Simulation summary

r2SCAN shifted to the HSE06 gap gives CaMgPuO6 (space group P-31c, trigonal) a theoretical absorption onset energy minus bandgap of 0.08 eV, a direct absorption onset at α = 10 μm⁻¹ of 2.52 eV, a direct absorption coefficient at 589 nm of 0.00 per μm and a η_max of an ideal 0.5 μm thick solar cell (direct transitions only) of 14.3 %.
r2SCAN+U shifted to the HSE06 gap gives CaAgCoF6 (space group Cc, monoclinic) a theoretical absorption onset energy minus bandgap of 0.01 eV, a direct absorption onset at α = 10 μm⁻¹ of 2.23 eV, a direct absorption coefficient at 589 nm of 0.00 per μm and a η_max of an ideal 0.5 μm thick solar cell (direct transitions only) of 16.9 %.
r2SCAN+U+rVV10 shifted to the HSE06 gap gives CsMnSeBr6 (space group P1, triclinic) a theoretical absorption onset energy minus bandgap of 0.00 eV, a direct absorption onset at α = 10 μm⁻¹ of 1.20 eV and a η_max of an ideal 0.5 μm thick solar cell (direct transitions only) of 33.4 %.
r2SCAN+rVV10 shifted to the HSE06 gap predicts that K2MnNp2Se6 (space group C2/m, monoclinic) has a theoretical absorption onset energy minus bandgap of 0.02 eV, a direct absorption coefficient at 589 nm of 6.4 per μm and a η_max of an ideal 0.5 μm thick solar cell (direct transitions only) of 24.4 %.
r2SCAN shifted to the HSE06 gap predicts that 1111-type CaFeAsF has a theoretical absorption onset energy minus bandgap of 0.00 eV, a direct absorption onset at α = 10 μm⁻¹ of 1.63 eV, a direct absorption coefficient at 589 nm of 5.5 per μm and a η_max of an ideal 0.5 μm thick solar cell (direct transitions only) of 32.3 %.
r2SCAN shifted to the HSE06 gap gives NaGaP (space group C2/m) a theoretical absorption onset energy minus bandgap of 0.37 eV, a direct absorption onset at α = 10 μm⁻¹ of 2.40 eV, a direct absorption coefficient at 589 nm of 6.6 per μm and a η_max of an ideal 0.5 μm thick solar cell (direct transitions only) of 21.5 %.
r2SCAN+rVV10 shifted to the HSE06 gap predicts that Tl2Ce2NpS6 (space group C2/m, monoclinic) has a theoretical absorption onset energy minus bandgap of 0.10 eV, a direct absorption onset at α = 10 μm⁻¹ of 2.10 eV and a η_max of an ideal 0.5 μm thick solar cell (direct transitions only) of 14.4 %.
r2SCAN+rVV10 shifted to the HSE06 gap predicts that Na4Ac3NpS8 (space group R-3m) has a theoretical absorption onset energy minus bandgap of 0.13 eV, a direct absorption onset at α = 10 μm⁻¹ of 3.00 eV, a direct absorption coefficient at 589 nm of 0.00 per μm and a η_max of an ideal 0.5 μm thick solar cell (direct transitions only) of 15.5 %.
r2SCAN shifted to the HSE06 gap gives Pd2VO6 (space group P4_2/mnm, tetragonal) a theoretical absorption onset energy minus bandgap of 0.16 eV, a direct absorption onset at α = 10 μm⁻¹ of 1.42 eV, a direct absorption coefficient at 589 nm of 28 per μm and a η_max of an ideal 0.5 μm thick solar cell (direct transitions only) of 28.2 %.
r2SCAN shifted to the HSE06 gap gives Li2PbCeSe4 (space group P2/m) a theoretical absorption onset energy minus bandgap of 0.30 eV, a direct absorption onset at α = 10 μm⁻¹ of 1.62 eV, a direct absorption coefficient at 589 nm of 12 per μm and a η_max of an ideal 0.5 μm thick solar cell (direct transitions only) of 23.3 %.
r2SCAN+rVV10 shifted to the HSE06 gap predicts that In4(P2S6)3 (space group P2_1/c, monoclinic) has a theoretical absorption onset energy minus bandgap of 0.58 eV, a direct absorption onset at α = 10 μm⁻¹ of 3.49 eV, a direct absorption coefficient at 589 nm of 0.00 per μm and a η_max of an ideal 0.5 μm thick solar cell (direct transitions only) of 3.9 %.
r2SCAN shifted to the HSE06 gap predicts that Li3Y3ZrSe8 (space group R-3m, rhombohedral) has a theoretical absorption onset energy minus bandgap of 0.26 eV, a direct absorption onset at α = 10 μm⁻¹ of 2.94 eV, a direct absorption coefficient at 589 nm of 0.19 per μm and a η_max of an ideal 0.5 μm thick solar cell (direct transitions only) of 15.7 %.
r2SCAN+rVV10 shifted to the HSE06 gap gives CrVSe4 (space group P-6m2) a theoretical absorption onset energy minus bandgap of 0.36 eV, a direct absorption onset at α = 10 μm⁻¹ of 0.66 eV, a direct absorption coefficient at 589 nm of 30 per μm and a η_max of an ideal 0.5 μm thick solar cell (direct transitions only) of 1.9 %.
r2SCAN+rVV10 shifted to the HSE06 gap gives LiCa2PuTe4 (space group P2/m, monoclinic) a theoretical absorption onset energy minus bandgap of 0.22 eV, a direct absorption onset at α = 10 μm⁻¹ of 2.87 eV, a direct absorption coefficient at 589 nm of 2.8 per μm and a η_max of an ideal 0.5 μm thick solar cell (direct transitions only) of 26.7 %.
r2SCAN shifted to the HSE06 gap gives Sn3O4 (space group P4_2/mbc, tetragonal) a theoretical absorption onset energy minus bandgap of 0.10 eV, a direct absorption onset at α = 10 μm⁻¹ of 3.09 eV, a direct absorption coefficient at 589 nm of 0.00 per μm and a η_max of an ideal 0.5 μm thick solar cell (direct transitions only) of 12.4 %.
r2SCAN+rVV10 shifted to the HSE06 gap predicts that C10H9N3O2 (space group P-1, triclinic) has a theoretical absorption onset energy minus bandgap of 0.02 eV, a direct absorption onset at α = 10 μm⁻¹ of 3.20 eV, a direct absorption coefficient at 589 nm of 0.00 per μm and a η_max of an ideal 0.5 μm thick solar cell (direct transitions only) of 8.0 %.